formula; symmetry; system; theory; remark; result
AlIn2Sb3; I-4m2; CB electrons; r²SCAN + spin-orbit coupling; The undoped crystal's own electrons and holes change the coefficient by 10 μV/K or more up to 10¹⁸ per cm³ at 900 K, and the second set's often at heavier doping and lower temperature too. Those values hang on the gap, and on giving electrons and holes the same relaxation time. r2SCAN usually makes a gap too narrow. HSE06 gives these bands a gap of 0.70 eV; "Seebeck coefficient at 300 K and a carrier concentration of 1e+18 cm⁻³ -125 uV/K; Seebeck coefficient at 300 K and a carrier concentration of 1e+19 cm⁻³ -64 uV/K; Seebeck coefficient at 300 K and a carrier concentration of 1e+20 cm⁻³ -88 uV/K"
MoP4; C2/c; positive charge carriers (holes); HSE06 + spin-orbit coupling; -; "Seebeck coefficient at 300 K and a carrier concentration of 1e+18 cm⁻³ -10 uV/K; Seebeck coefficient at 300 K and a carrier concentration of 1e+19 cm⁻³ 111 uV/K; Seebeck coefficient at 300 K and a carrier concentration of 1e+20 cm⁻³ 84 uV/K; Seebeck coefficient at 300 K and a carrier concentration of 1e+21 cm⁻³ 22 uV/K"
TiZnCu2S4; I-42m; CB electrons; r²SCAN + spin-orbit coupling; The undoped crystal's own electrons and holes change the coefficient by 10 μV/K or more up to 10¹⁸ per cm³ at 600 K and up to 10¹⁹ at 900 K, and the second set's often at heavier doping and lower temperature too. Those values hang on the gap, and on giving electrons and holes the same relaxation time. r2SCAN usually makes a gap too narrow. HSE06 gives these bands a gap of 1.64 eV; "Seebeck coefficient at 300 K and a carrier concentration of 1e+18 cm⁻³ -532 uV/K; Seebeck coefficient at 300 K and a carrier concentration of 1e+19 cm⁻³ -336 uV/K; Seebeck coefficient at 300 K and a carrier concentration of 1e+20 cm⁻³ -158 uV/K; Seebeck coefficient at 300 K and a carrier concentration of 1e+21 cm⁻³ -57 uV/K"
Ta3LaSr2O11; Immm; positive charge carriers (holes); HSE06 + spin-orbit coupling; -; "Seebeck coefficient at 300 K and a carrier concentration of 1e+18 cm⁻³ 629 uV/K; Seebeck coefficient at 300 K and a carrier concentration of 1e+19 cm⁻³ 431 uV/K; Seebeck coefficient at 300 K and a carrier concentration of 1e+20 cm⁻³ 238 uV/K; Seebeck coefficient at 300 K and a carrier concentration of 1e+21 cm⁻³ 77 uV/K"
Ta2ZnN4; Fd-3m; CB electrons; HSE06 + spin-orbit coupling; -; "Seebeck coefficient at 300 K and a carrier concentration of 1e+18 cm⁻³ -379 uV/K; Seebeck coefficient at 300 K and a carrier concentration of 1e+19 cm⁻³ -191 uV/K; Seebeck coefficient at 300 K and a carrier concentration of 1e+20 cm⁻³ -60 uV/K"
Ba2InGaO5; Imma; electrons; HSE06 + spin-orbit coupling; -; "Seebeck coefficient at 300 K and a carrier concentration of 1e+18 cm⁻³ -334 uV/K; Seebeck coefficient at 300 K and a carrier concentration of 1e+19 cm⁻³ -152 uV/K; Seebeck coefficient at 300 K and a carrier concentration of 1e+20 cm⁻³ -41 uV/K"
YSbS3; P21/m; CB electrons; r²SCAN + spin-orbit coupling; The undoped crystal's own electrons and holes change the coefficient by 10 μV/K or more up to 10¹⁸ per cm³ at 900 K, and the second set's often at heavier doping and lower temperature too. Those values hang on the gap, and on giving electrons and holes the same relaxation time. r2SCAN usually makes a gap too narrow. HSE06 gives these bands a gap of 1.36 eV; "Seebeck coefficient at 300 K and a carrier concentration of 1e+18 cm⁻³ -584 uV/K; Seebeck coefficient at 300 K and a carrier concentration of 1e+19 cm⁻³ -386 uV/K; Seebeck coefficient at 300 K and a carrier concentration of 1e+20 cm⁻³ -192 uV/K; Seebeck coefficient at 300 K and a carrier concentration of 1e+21 cm⁻³ -31 uV/K"
α-quartz SiO2; P3221; holes; HSE06 + spin-orbit coupling; -; "Seebeck coefficient at 300 K and a carrier concentration of 1e+18 cm⁻³ 804 uV/K; Seebeck coefficient at 300 K and a carrier concentration of 1e+19 cm⁻³ 605 uV/K; Seebeck coefficient at 300 K and a carrier concentration of 1e+20 cm⁻³ 408 uV/K; Seebeck coefficient at 300 K and a carrier concentration of 1e+21 cm⁻³ 215 uV/K"
InMo3Se3; P63/m; electrons; r²SCAN + spin-orbit coupling; The undoped crystal's own electrons and holes change the coefficient by 10 μV/K or more up to 10²⁰ per cm³ at 300 K, up to 10²⁰ at 600 K and up to 10²¹ at 900 K, and the second set's often at heavier doping and lower temperature too. Those values, of which some even have their sign reversed, hang on the overlap, and on giving electrons and holes the same relaxation time. r2SCAN can close a real gap. HSE06 gives these bands no gap; "Seebeck coefficient at 300 K and a carrier concentration of 1e+19 cm⁻³ 8 uV/K; Seebeck coefficient at 300 K and a carrier concentration of 1e+21 cm⁻³ -22 uV/K"
TiBaO3; Amm2; CB electrons; r²SCAN + spin-orbit coupling; -; "Seebeck coefficient at 300 K and a carrier concentration of 1e+18 cm⁻³ -508 uV/K; Seebeck coefficient at 300 K and a carrier concentration of 1e+19 cm⁻³ -315 uV/K; Seebeck coefficient at 300 K and a carrier concentration of 1e+20 cm⁻³ -156 uV/K; Seebeck coefficient at 300 K and a carrier concentration of 1e+21 cm⁻³ -97 uV/K"
FePTe; P21/c; CB electrons; r²SCAN + spin-orbit coupling; The undoped crystal's own electrons and holes change the coefficient by 10 μV/K or more up to 10¹⁹ per cm³ at 900 K, and the second set's often at heavier doping and lower temperature too. Those values hang on the gap, and on giving electrons and holes the same relaxation time. r2SCAN usually makes a gap too narrow; "Seebeck coefficient at 300 K and a carrier concentration of 1e+18 cm⁻³ -718 uV/K; Seebeck coefficient at 300 K and a carrier concentration of 1e+19 cm⁻³ -521 uV/K; Seebeck coefficient at 300 K and a carrier concentration of 1e+20 cm⁻³ -334 uV/K; Seebeck coefficient at 300 K and a carrier concentration of 1e+21 cm⁻³ -173 uV/K"
In2AgSbTe2; I-4m2; positive charge carriers (holes); r²SCAN + spin-orbit coupling; The undoped crystal's own electrons and holes change the coefficient by 10 μV/K or more up to 10¹⁹ per cm³ at 300 K, up to 10¹⁹ at 600 K and up to 10²⁰ at 900 K, and the second set's often at heavier doping and lower temperature too. Those values, of which some even have their sign reversed, hang on the gap, and on giving electrons and holes the same relaxation time. r2SCAN usually makes a gap too narrow. HSE06 gives these bands a gap of 0.28 eV; "Seebeck coefficient at 300 K and a carrier concentration of 1e+19 cm⁻³ 200 uV/K; Seebeck coefficient at 300 K and a carrier concentration of 1e+20 cm⁻³ 93 uV/K; Seebeck coefficient at 300 K and a carrier concentration of 1e+21 cm⁻³ 31 uV/K"
ordered InSe0.5S0.5; R3m; positive charge carriers (holes); HSE06 + spin-orbit coupling; -; "Seebeck coefficient at 300 K and a carrier concentration of 1e+18 cm⁻³ 488 uV/K; Seebeck coefficient at 300 K and a carrier concentration of 1e+19 cm⁻³ 292 uV/K; Seebeck coefficient at 300 K and a carrier concentration of 1e+20 cm⁻³ 118 uV/K; Seebeck coefficient at 300 K and a carrier concentration of 1e+21 cm⁻³ 27 uV/K"
InCuY2S4; Cmcm; CB electrons; r²SCAN + spin-orbit coupling; The undoped crystal's own electrons and holes change the coefficient by 10 μV/K or more up to 10¹⁸ per cm³ at 900 K, and the second set's often at heavier doping and lower temperature too. Those values hang on the gap, and on giving electrons and holes the same relaxation time. r2SCAN usually makes a gap too narrow. HSE06 gives these bands a gap of 1.35 eV; "Seebeck coefficient at 300 K and a carrier concentration of 1e+18 cm⁻³ -493 uV/K; Seebeck coefficient at 300 K and a carrier concentration of 1e+19 cm⁻³ -300 uV/K; Seebeck coefficient at 300 K and a carrier concentration of 1e+20 cm⁻³ -138 uV/K; Seebeck coefficient at 300 K and a carrier concentration of 1e+21 cm⁻³ -28 uV/K"
Sr3Pt2O6; C2/c; electrons; HSE06 + spin-orbit coupling; The electrons are so heavy that they may hop rather than move in bands, which the calculation assumes; "Seebeck coefficient at 300 K and a carrier concentration of 1e+18 cm⁻³ -753 uV/K; Seebeck coefficient at 300 K and a carrier concentration of 1e+19 cm⁻³ -555 uV/K; Seebeck coefficient at 300 K and a carrier concentration of 1e+20 cm⁻³ -356 uV/K; Seebeck coefficient at 300 K and a carrier concentration of 1e+21 cm⁻³ -158 uV/K"
Pd3CaBa2O6; Fmmm; positive charge carriers (holes); r²SCAN + spin-orbit coupling; -; "Seebeck coefficient at 300 K and a carrier concentration of 1e+18 cm⁻³ 710 uV/K; Seebeck coefficient at 300 K and a carrier concentration of 1e+19 cm⁻³ 512 uV/K; Seebeck coefficient at 300 K and a carrier concentration of 1e+20 cm⁻³ 313 uV/K; Seebeck coefficient at 300 K and a carrier concentration of 1e+21 cm⁻³ 108 uV/K"
MgSeO4; Pnma; CB electrons; r²SCAN + spin-orbit coupling; -; "Seebeck coefficient at 300 K and a carrier concentration of 1e+18 cm⁻³ -416 uV/K; Seebeck coefficient at 300 K and a carrier concentration of 1e+19 cm⁻³ -225 uV/K; Seebeck coefficient at 300 K and a carrier concentration of 1e+20 cm⁻³ -76 uV/K"
AlInSrTe4; P4/nbm; CB electrons; r²SCAN + spin-orbit coupling; The undoped crystal's own electrons and holes change the coefficient by 10 μV/K or more up to 10¹⁸ per cm³ at 900 K, and the second set's often at heavier doping and lower temperature too. Those values hang on the gap, and on giving electrons and holes the same relaxation time. r2SCAN usually makes a gap too narrow. HSE06 gives these bands a gap of 1.27 eV; "Seebeck coefficient at 300 K and a carrier concentration of 1e+18 cm⁻³ -324 uV/K; Seebeck coefficient at 300 K and a carrier concentration of 1e+19 cm⁻³ -146 uV/K; Seebeck coefficient at 300 K and a carrier concentration of 1e+20 cm⁻³ -52 uV/K"
monoclinic WO3; P21/c; holes; HSE06 + spin-orbit coupling; -; "Seebeck coefficient at 300 K and a carrier concentration of 1e+18 cm⁻³ 728 uV/K; Seebeck coefficient at 300 K and a carrier concentration of 1e+19 cm⁻³ 530 uV/K; Seebeck coefficient at 300 K and a carrier concentration of 1e+20 cm⁻³ 332 uV/K; Seebeck coefficient at 300 K and a carrier concentration of 1e+21 cm⁻³ 144 uV/K"
La3SiN4F; Pnma; CB electrons; r²SCAN + spin-orbit coupling; -; "Seebeck coefficient at 300 K and a carrier concentration of 1e+18 cm⁻³ -548 uV/K; Seebeck coefficient at 300 K and a carrier concentration of 1e+19 cm⁻³ -351 uV/K; Seebeck coefficient at 300 K and a carrier concentration of 1e+20 cm⁻³ -168 uV/K; Seebeck coefficient at 300 K and a carrier concentration of 1e+21 cm⁻³ -49 uV/K"
Lu2Ge2O7; C2/m; positive charge carriers (holes); r²SCAN + spin-orbit coupling; The holes are so heavy that they may hop rather than move in bands, which the calculation assumes; "Seebeck coefficient at 300 K and a carrier concentration of 1e+18 cm⁻³ 746 uV/K; Seebeck coefficient at 300 K and a carrier concentration of 1e+19 cm⁻³ 548 uV/K; Seebeck coefficient at 300 K and a carrier concentration of 1e+20 cm⁻³ 351 uV/K; Seebeck coefficient at 300 K and a carrier concentration of 1e+21 cm⁻³ 161 uV/K"
Ta4Ca5O15; P-3c1; positive charge carriers (holes); r²SCAN + spin-orbit coupling; The holes are so heavy that they may hop rather than move in bands, which the calculation assumes; "Seebeck coefficient at 300 K and a carrier concentration of 1e+18 cm⁻³ 786 uV/K; Seebeck coefficient at 300 K and a carrier concentration of 1e+19 cm⁻³ 588 uV/K; Seebeck coefficient at 300 K and a carrier concentration of 1e+20 cm⁻³ 390 uV/K; Seebeck coefficient at 300 K and a carrier concentration of 1e+21 cm⁻³ 191 uV/K"
RbF·H2O; Pnma; CB electrons; HSE06 + spin-orbit coupling; -; "Seebeck coefficient at 300 K and a carrier concentration of 1e+18 cm⁻³ -405 uV/K; Seebeck coefficient at 300 K and a carrier concentration of 1e+19 cm⁻³ -214 uV/K; Seebeck coefficient at 300 K and a carrier concentration of 1e+20 cm⁻³ -69 uV/K"
SnBiBS4; P21; positive charge carriers (holes); r²SCAN + spin-orbit coupling; -; "Seebeck coefficient at 300 K and a carrier concentration of 1e+18 cm⁻³ 574 uV/K; Seebeck coefficient at 300 K and a carrier concentration of 1e+19 cm⁻³ 376 uV/K; Seebeck coefficient at 300 K and a carrier concentration of 1e+20 cm⁻³ 183 uV/K; Seebeck coefficient at 300 K and a carrier concentration of 1e+21 cm⁻³ 37 uV/K"